First-principles data

compound, space group, theory, remark, formation enthalpy [eV per atom]
rhombohedral indium aluminum oxide (InAlO3), R32, DFT-PBE, doubtful: it includes the strain energy of another functional's geometry, -2.2
rhombohedral Ba2TiPoO6, R-3, DFT-HSE06, -, -2.5
Ba2Cd2P, R-3m, DFT-r2SCAN, -, -0.7
K2AgCl3, P63/mmc, r2SCAN+rVV10, -, -1.7